Simulation summary

| Crystal | Space group | Theory | ΔEf [eV/atom] | measured |
|---|---|---|---|---|
| Cs3OI | P6_3/mmc, hexagonal | r2SCAN+rVV10 | -1.5 | - |
| Lu2PS | R-3m, rhombohedral | r2SCAN meta-GGA | -2.0 | - |
| inverse Heusler CoFe2Ge | - | DFT (PBE) | -0.1 | - |
| NaBeAlP2 | P2/m | HSE06 hybrid DFT | -0.6 | - |
| Pd2ScGe2 | I4/mmm, tetragonal | r2SCAN meta-GGA | -0.7 | - |
| GaNa2H5 | C2/m, monoclinic | DFT (PBE) | -0.1 | - |
| Be2PdLi | Fm-3m, cubic | r2SCAN meta-GGA | -0.3 | - |
| Ag2F | I4/mmm, tetragonal | r2SCAN+rVV10 | -0.8 | Ag2F (P-3m1): formation enthalpy = -211 kJ/mol, or -0.729 eV/atom (298.15 K) |